First-principles data

- Al<sub>2</sub>CaO<sub>6</sub>Ti in C2/c: r2SCAN meta-GGA mean Bader charge (Ca) 1.63 e, mean Bader charge (Al) 2.58 e, mean Bader charge (Ti) 2.25 e, mean Bader charge (O) -1.51 e
- Li<sub>2</sub>O<sub>2</sub>Pd in Immm: r2SCAN meta-GGA mean Bader charge (Li) 0.89 e, mean Bader charge (Pd) 0.72 e, mean Bader charge (O) -1.25 e
- BrI<sub>5</sub>Tl<sub>6</sub> in C2/m: r²SCAN+rVV10 mean Bader charge (Tl) 0.60 e, mean Bader charge (I) -0.59 e, mean Bader charge (Br) -0.67 e
- CuMnPdO4 in Imma: r²SCAN+U mean Bader charge (Cu) 0.89 e, mean Bader charge (Mn) 1.80 e, mean Bader charge (Pd) 1.41 e, mean Bader charge (O) -1.03 e
- Al<sub>2</sub>SrZn<sub>2</sub> in I4/mmm: r2SCAN meta-GGA mean Bader charge (Sr) 1.34 e, mean Bader charge (Zn) -1.19 e, mean Bader charge (Al) 0.52 e
- Al<sub>2</sub>NiRh in P4/mmm: r2SCAN meta-GGA mean Bader charge (Ni) -1.72 e, mean Bader charge (Rh) -2.21 e, mean Bader charge (Al) 1.97 e
- Cl<sub>6</sub>Ti<sub>2</sub>Tl in C2/m: r²SCAN+U+rVV10 mean Bader charge (Tl) 0.80 e, mean Bader charge (Ti) 1.76 e, mean Bader charge (Cl) -0.72 e
- Fe<sub>2</sub>GdSi<sub>2</sub> in I4/mmm: r2SCAN meta-GGA mean Bader charge (Gd) 1.53 e, mean Bader charge (Fe) 0.05 e, mean Bader charge (Si) -0.81 e
- AuCuTiZn in F-43m: r2SCAN meta-GGA mean Bader charge (Ti) 1.48 e, mean Bader charge (Cu) -0.36 e, mean Bader charge (Au) -1.36 e, mean Bader charge (Zn) 0.24 e
- In<sub>4</sub>Mg<sub>2</sub>Sc in Cmmm: r2SCAN meta-GGA mean Bader charge (Sc) 1.35 e, mean Bader charge (Mg) 1.42 e, mean Bader charge (In) -1.05 e
- H<sub>4</sub>N<sub>2</sub>NaRb in Pnma: r²SCAN+rVV10 mean Bader charge (Rb) 0.83 e, mean Bader charge (Na) 0.84 e, mean Bader charge (N) -1.40 e, mean Bader charge (H) 0.28 e
- CuPd<sub>3</sub>Y<sub>3</sub> in Imm2: r2SCAN meta-GGA mean Bader charge (Y) 1.69 e, mean Bader charge (Pd) -1.47 e, mean Bader charge (Cu) -0.68 e
- TiV2S6 in C2/m: r²SCAN+rVV10 mean Bader charge (Ti) 1.82 e, mean Bader charge (V) 1.58 e, mean Bader charge (S) -0.83 e
- PtTa<sub>3</sub>V<sub>8</sub> in R3m: r2SCAN meta-GGA mean Bader charge (Ta) 0.37 e, mean Bader charge (V) 0.09 e, mean Bader charge (Pt) -1.84 e
- Cu<sub>2</sub>GeLi in Fm-3m: r2SCAN meta-GGA mean Bader charge (Li) 0.85 e, mean Bader charge (Cu) -0.18 e, mean Bader charge (Ge) -0.48 e
- Ba3Nb2O5S2 in I4/mmm: r2SCAN meta-GGA mean Bader charge (Ba) 1.50 e, mean Bader charge (Nb) 2.37 e, mean Bader charge (O) -1.32 e, mean Bader charge (S) -1.32 e
- FeCO3 in C2/c: r²SCAN+U mean Bader charge (Fe) 1.55 e, mean Bader charge (C) 2.38 e, mean Bader charge (O) -1.31 e
- C13H15ClN2O in P21: r²SCAN+rVV10 mean Bader charge (C) 0.20 e, mean Bader charge (H) 0.10 e, mean Bader charge (O) -1.22 e, mean Bader charge (N) -1.31 e, mean Bader charge (Cl) -0.26 e
- InZnZr in Cmmm: r2SCAN meta-GGA mean Bader charge (Zr) 1.13 e, mean Bader charge (Zn) -0.47 e, mean Bader charge (In) -0.67 e
- BaGaPRu in P4/nmm: r2SCAN meta-GGA mean Bader charge (Ba) 1.23 e, mean Bader charge (Ru) -0.13 e, mean Bader charge (Ga) -0.43 e, mean Bader charge (P) -0.67 e
- La<sub>2</sub>MgO<sub>4</sub> in I4/mmm: r2SCAN meta-GGA mean Bader charge (La) 2.09 e, mean Bader charge (Mg) 1.74 e, mean Bader charge (O) -1.48 e
- Ag<sub>2</sub>BiS<sub>6</sub>V<sub>3</sub> in P-62m: r2SCAN meta-GGA mean Bader charge (Ag) 0.21 e, mean Bader charge (Bi) 0.41 e, mean Bader charge (V) 1.45 e, mean Bader charge (S) -0.86 e
- As<sub>3</sub>Ba<sub>5</sub>H in P6<sub>3</sub>/mcm: r²SCAN+rVV10 mean Bader charge (Ba) 1.26 e, mean Bader charge (As) -1.85 e, mean Bader charge (H) -0.76 e
- LiO<sub>3</sub>RbZn<sub>2</sub> in P4<sub>2</sub>/mnm: r2SCAN meta-GGA mean Bader charge (Rb) 0.82 e, mean Bader charge (Li) 0.88 e, mean Bader charge (Zn) 1.22 e, mean Bader charge (O) -1.38 e
- Nb<sub>4</sub>Ta<sub>3</sub>Zr in P4/mmm: r2SCAN meta-GGA mean Bader charge (Zr) 0.89 e, mean Bader charge (Ta) -0.23 e, mean Bader charge (Nb) -0.05 e
- Fr2Ba2(CO3)3 in I213: r2SCAN meta-GGA mean Bader charge (Fr) 0.91 e, mean Bader charge (Ba) 1.68 e, mean Bader charge (C) 2.30 e, mean Bader charge (O) -1.34 e
- AgLa<sub>2</sub>O<sub>2</sub> in I4/mmm: r2SCAN meta-GGA mean Bader charge (Ag) -1.13 e, mean Bader charge (La) 1.93 e, mean Bader charge (O) -1.36 e
- Sr2MgZn6 in P-3m1: r2SCAN meta-GGA mean Bader charge (Sr) 1.29 e, mean Bader charge (Mg) 1.16 e, mean Bader charge (Zn) -0.62 e
- Al<sub>3</sub>EuO<sub>7</sub>Sr in Cmm2: r2SCAN meta-GGA mean Bader charge (Sr) 1.65 e, mean Bader charge (Eu) 2.15 e, mean Bader charge (Al) 2.55 e, mean Bader charge (O) -1.64 e
- CuGa<sub>3</sub>Zn in P-1: r2SCAN meta-GGA mean Bader charge (Cu) -0.14 e, mean Bader charge (Zn) 0.05 e, mean Bader charge (Ga) 0.03 e
- Sm3Co3Ga in Cmcm: r2SCAN meta-GGA mean Bader charge (Sm) 1.22 e, mean Bader charge (Co) -0.98 e, mean Bader charge (Ga) -0.71 e
- InNi<sub>2</sub>Pr in Pmma: r2SCAN meta-GGA mean Bader charge (Pr) 1.36 e, mean Bader charge (Ni) -0.48 e, mean Bader charge (In) -0.41 e